Calculated properties

crystal & space group & system & functional & remark & result & measured \\
\hline
K$_{2}$PdSb$_{2}$ & Cmcm & - & r²SCAN+rVV10 & - & formation energy -0.57 eV/atom & - \\
ordered Ge$_{0.2}$Si$_{0.8}$C & R3m & (0001) in-plane biaxial strain of +1.5% & GFN1-xTB (tight binding) & - & hole mass (harmonic mean over directions) 0.791 m_e; energy relative to the unstrained cell 7.438 meV/atom; mean in-plane stress, positive in tension 6.758 GPa & - \\
KH4IF4 & Amm2 & - & G0W0 with spin-orbit coupling & - & calculated band gap 7.42 eV & - \\
NbMoAlC & P$\bar{6}$m2 & - & PBEsol & - & lowest optical phonon at the zone centre (negative if imaginary) 81.68 cm⁻¹; resistivity from phonons at 300 K (in the basal plane) 15.31 μΩ cm; resistivity from phonons at 300 K (along c) 59.79 μΩ cm; electron-phonon coupling constant λ 0.350; electrons' mean free path at 300 K 7.668 nm & - \\
KAgF$_{4}$ & I4/mcm & - & DD-r²SCANH with spin-orbit coupling & - & calculated band gap 6.81 eV & - \\
Zr$_{6}$FeGa$_{2}$ & P$\bar{6}$2m & - & r2SCAN & - & formation energy -0.35 eV/atom & - \\
NiAs-type PtSb & P6$_{3}$/mmc & wavelength: 1064, thickness: 10 & PBEsol & - & least plasma energy over polarisations 6.36 eV; ratio of the second-greatest to the greatest of the three principal plasma energies 1; reflectance at 1064 nm 76 %; plasmonic quality −ε1/ε2 at 1064 nm 0.59; lightness L* 86; redness a* -3 & - \\
LiMnFeO$_{3}$ & C222$_{1}$ & transition: Néel & r²SCAN+U fit to orders & - & Curie-Weiss temperature by the fit to orders -1363 K & - \\
Cs$_{3}$AsF$_{6}$ & C2/m & - & r2SCAN & - & net magnetic moment 0.00 μB/atom & - \\
GdInO3 & Pnma & - & r2SCAN & - & density 8.05 g/cm³; energy above competing phases 26 meV/atom; cohesive energy 5.75 eV/atom & - \\
Gd$_{2}$Mo$_{2}$C$_{3}$ & C2/m & - & PBE & - & density 8.49 g/cm³; energy above competing phases -66 meV/atom; cohesive energy 6.54 eV/atom; states at Fermi level 0.28 per eV per atom & - \\
VS & Pnma & - & PBEsol & - & density 5.30 g/cm³; states at Fermi level 0.93 per eV per atom & VS (phase not stated): density 4.89 g/cm³ \\
Tl$_{2}$In & I4/mmm & - & r2SCAN & - & volume 28.9 Å³/atom & - \\
SrRhH$_{2}$ & P4/mmm & - & r2SCAN & - & formation energy -0.55 eV/atom & - \\
cristobalite-like BPO$_{4}$ & - & (110) in-plane biaxial strain of +1.5% & r2SCAN & doubtful & shortest distance from P to its first shell of neighbours 1.529 Å; longest distance from P to its first shell of neighbours 1.529 Å & - \\
Cs$_{2}$FeO$_{3}$ & Cmcm & - & r²SCAN+U & - & density 5.29 g/cm³; energy above competing phases 52 meV/atom & - \\
Pt$_{3}$Al & Pm$\bar{3}$m & - & r²SCAN, for the best-conducting or the mean polarisation & - & energy of the lowest plasmon for the best-conducting or the mean polarisation 18.88 eV & - \\
CsHgSbSe$_{3}$ & Cc & - & r²SCAN+rVV10 & - & density 5.89 g/cm³; energy above competing phases 12 meV/atom; cohesive energy 2.71 eV/atom & - \\
TlIn5S8 & C2/m & - & r²SCAN+rVV10 & - & density 5.25 g/cm³; energy above competing phases 5 meV/atom; cohesive energy 3.63 eV/atom & - \\
SrCd$_{2}$Si$_{2}$ & I4/mmm & - & WC & - & density of states within about 0.2 eV of the Fermi level 0.303 states/eV per atom & - \\
CsCaBr3 & Pnma & - & r²SCAN+rVV10 & - & net magnetic moment 0.00 μB/atom & - \\
zinc blende AlP & - & +1% [111] uniaxial strain & r2SCAN & - & volume 20.6 Å³/atom & - \\
LiHfSn & P6$_{3}$/mmc & - & r2SCAN & - & net magnetic moment 0.00 μB/atom & - \\
SrLa$_{2}$Se$_{4}$ & I$\bar{4}$2d & - & r²SCAN+rVV10 & - & bulk modulus 62 GPa & - \\
beta1-Cu$_{3}$Al & Fm$\bar{3}$m & +2.4% biaxial strain in (001), no Poisson relaxation & EAM (force field) & without LO-TO splitting & highest zone-center phonon frequency 332 cm-1 & - \\
CaMg$_{5}$P$_{4}$ & P$\bar{3}$m1 & - & a fit to the RPA's screening (on r²SCAN's bands) & - & inverse range of the screening 1.19 Å⁻¹ & - \\
Lu$_{2}$CuRuO$_{6}$ & P2$_{1}$/c & - & r2SCAN & - & largest atomic moment 1.14 μB; magnetisation 0.00 T; lead of parallel spins over the best other order -14.1 meV per magnetic atom & - \\
ThIrSe & P4/nmm & - & r2SCAN & - & density 12.02 g/cm³; energy above competing phases 116 meV/atom; cohesive energy 6.53 eV/atom; states at Fermi level 0.37 per eV per atom & - \\
Ru2Os5B4 & R-3m & - & r2SCAN & - & density 16.06 g/cm³; energy above competing phases 44 meV/atom; cohesive energy 7.27 eV/atom; states at Fermi level 0.33 per eV per atom & - \\
Na$_{3}$Si$_{5}$B$_{3}$O$_{16}$ & P6$_{3}$ & - & PBEsol & - & density 2.76 g/cm³ & - \\
tetragonal CsPb$_{2}$Cl$_{5}$ & I4/mcm & - & r²SCAN+rVV10 & - & density 5.08 g/cm³; energy above competing phases -20 meV/atom; cohesive energy 3.40 eV/atom & - \\
Cs$_{2}$LaLuS$_{4}$ & P$\bar{3}$m1 & - & r²SCAN+rVV10 & - & lowest optical vibration 37 cm⁻¹; top vibration frequency 297 cm⁻¹ & - \\